We ran DFT (r2SCAN) on MnPt5Si (P4/mmm) and found that its Js is 0.48 T and its spin polarization at the Fermi level is 18 %.
When Sr3BiO6 (R-3) is calculated with DFT (r2SCAN), the Js is 0.071 T and the spin polarization at the Fermi level is -100 %.